Calculated properties

| compound | symmetry | functional | result |
|---|---|---|---|
| Ta9AlSe19 | Cm | r²SCAN+D4 | cell volume V 1811 Å³; number of atoms in the cell 58 |
| Pb2BiTaO6 | Amm2 | MACE-MPA-0 (machine-learned potential) | volume of the unit cell (20 atoms) 351.4 Å³ |